Simulation summary

IrKCl2F4 (P4_2/mcm) / r2SCAN / current spin polarization along the optimal direction: 0.0 % / maximum altermagnetic spin splitting: 0.00 eV / average altermagnetic (AM) splitting of opposite-spin bands: 0.000 eV / E(lowest non-altermagnetic order) − E(lowest altermagnetic order): -15.9 meV per magnetic atom
WMnCuO6 (P-42_1m) / r2SCAN / current spin polarization along the optimal direction: 0.0 % / maximum altermagnetic spin splitting: 0.00 eV / average altermagnetic (AM) splitting of opposite-spin bands: 0.000 eV / E(lowest non-altermagnetic order) − E(lowest altermagnetic order): -3.1 meV per magnetic atom
Mn2TlF5 (Cmmm) / r2SCAN+U / current spin polarization along the optimal direction: 0.0 % / maximum altermagnetic spin splitting: 0.00 eV / average altermagnetic (AM) splitting of opposite-spin bands: 0.000 eV
TaIrRbO6 (Imm2) / r2SCAN+rVV10 / current spin polarization along the optimal direction: 0.0 % / maximum altermagnetic spin splitting: 0.00 eV / average altermagnetic (AM) splitting of opposite-spin bands: 0.000 eV / E(lowest non-altermagnetic order) − E(lowest altermagnetic order): -25.0 meV per magnetic atom
Cr2S3 (R-3c) / r2SCAN / current spin polarization along the optimal direction: 0.0 % / maximum altermagnetic spin splitting: 0.00 eV / average altermagnetic (AM) splitting of opposite-spin bands: 0.000 eV / E(lowest non-altermagnetic order) − E(lowest altermagnetic order): -74.3 meV per magnetic atom
RuK2O4 (Pnma) / r2SCAN / current spin polarization along the optimal direction: 0.0 % / maximum altermagnetic spin splitting: 0.00 eV / average altermagnetic (AM) splitting of opposite-spin bands: 0.000 eV / E(lowest non-altermagnetic order) − E(lowest altermagnetic order): -2.8 meV per magnetic atom
VCoCsF6 (Imma) / r2SCAN+U / current spin polarization along the optimal direction: 0.0 % / maximum altermagnetic spin splitting: 0.00 eV / average altermagnetic (AM) splitting of opposite-spin bands: 0.000 eV / E(lowest non-altermagnetic order) − E(lowest altermagnetic order): -1.1 meV per magnetic atom
FeNiLa2O6 (P2_1/c) / r2SCAN+U / current spin polarization along the optimal direction: 0.0 % / maximum altermagnetic spin splitting: 0.00 eV / average altermagnetic (AM) splitting of opposite-spin bands: 0.000 eV / E(lowest non-altermagnetic order) − E(lowest altermagnetic order): -11.7 meV per magnetic atom
FeMnF6 (P-42_1m) / r2SCAN+U / current spin polarization along the optimal direction: 0.0 % / maximum altermagnetic spin splitting: 0.00 eV / average altermagnetic (AM) splitting of opposite-spin bands: 0.000 eV / E(lowest non-altermagnetic order) − E(lowest altermagnetic order): -20.0 meV per magnetic atom
Fe2Li2OSe3 (Pc) / r2SCAN / current spin polarization along the optimal direction: 0.0 % / maximum altermagnetic spin splitting: 0.00 eV / average altermagnetic (AM) splitting of opposite-spin bands: 0.000 eV / E(lowest non-altermagnetic order) − E(lowest altermagnetic order): -164.1 meV per magnetic atom
RuBaO2N (Cmcm) / r2SCAN+rVV10 / current spin polarization along the optimal direction: 0.0 % / maximum altermagnetic spin splitting: 0.00 eV / average altermagnetic (AM) splitting of opposite-spin bands: 0.000 eV
CoS (P4_2/mnm) / r2SCAN / current spin polarization along the optimal direction: 0.0 % / maximum altermagnetic spin splitting: 0.00 eV / average altermagnetic (AM) splitting of opposite-spin bands: 0.000 eV / E(lowest non-altermagnetic order) − E(lowest altermagnetic order): -36.1 meV per magnetic atom
RuOCl2 (Immm) / r2SCAN+rVV10 / current spin polarization along the optimal direction: 0.0 % / maximum altermagnetic spin splitting: 0.00 eV / average altermagnetic (AM) splitting of opposite-spin bands: 0.000 eV
millerite (NiS) / r2SCAN / current spin polarization along the optimal direction: 0.0 % / maximum altermagnetic spin splitting: 0.00 eV / average altermagnetic (AM) splitting of opposite-spin bands: 0.000 eV
CuMgP (Pnma) / r2SCAN / current spin polarization along the optimal direction: 0.0 % / maximum altermagnetic spin splitting: 0.00 eV / average altermagnetic (AM) splitting of opposite-spin bands: 0.000 eV
Fe2NdBaO5 (P4/mmm) / r2SCAN+U / current spin polarization along the optimal direction: 0.0 % / maximum altermagnetic spin splitting: 0.00 eV / average altermagnetic (AM) splitting of opposite-spin bands: 0.000 eV
MgFeO2 (P-1) / r2SCAN+U / current spin polarization along the optimal direction: 0.0 % / maximum altermagnetic spin splitting: 0.00 eV / average altermagnetic (AM) splitting of opposite-spin bands: 0.000 eV
CrInBr3 (C2/c) / r2SCAN+rVV10 / current spin polarization along the optimal direction: 0.0 % / maximum altermagnetic spin splitting: 0.00 eV / average altermagnetic (AM) splitting of opposite-spin bands: 0.000 eV / E(lowest non-altermagnetic order) − E(lowest altermagnetic order): -0.2 meV per magnetic atom
RuCrCa2O6 (P2_1/c) / r2SCAN / current spin polarization along the optimal direction: 0.0 % / maximum altermagnetic spin splitting: 0.00 eV / average altermagnetic (AM) splitting of opposite-spin bands: 0.000 eV / E(lowest non-altermagnetic order) − E(lowest altermagnetic order): -24.9 meV per magnetic atom
VTlBr3 (P6_3/mmc) / r2SCAN+U / current spin polarization along the optimal direction: 0.0 % / maximum altermagnetic spin splitting: 0.00 eV / average altermagnetic (AM) splitting of opposite-spin bands: 0.000 eV / E(lowest non-altermagnetic order) − E(lowest altermagnetic order): -0.8 meV per magnetic atom
WCl4 (P2_1/c) / r2SCAN+rVV10 / current spin polarization along the optimal direction: 0.0 % / maximum altermagnetic spin splitting: 0.00 eV / average altermagnetic (AM) splitting of opposite-spin bands: 0.000 eV / E(lowest non-altermagnetic order) − E(lowest altermagnetic order): -18.0 meV per magnetic atom
CuLi4F7 (F-43m) / r2SCAN / current spin polarization along the optimal direction: 0.0 % / maximum altermagnetic spin splitting: 0.00 eV / average altermagnetic (AM) splitting of opposite-spin bands: 0.000 eV
MnOsO4 (P21/c) / r2SCAN+U / current spin polarization along the optimal direction: 0.0 % / maximum altermagnetic spin splitting: 0.00 eV / average altermagnetic (AM) splitting of opposite-spin bands: 0.000 eV / E(lowest non-altermagnetic order) − E(lowest altermagnetic order): -30.4 meV per magnetic atom
LiMnGaF6 (P42nm) / r2SCAN+U / current spin polarization along the optimal direction: 0.0 % / maximum altermagnetic spin splitting: 0.00 eV / average altermagnetic (AM) splitting of opposite-spin bands: 0.000 eV / E(lowest non-altermagnetic order) − E(lowest altermagnetic order): -0.3 meV per magnetic atom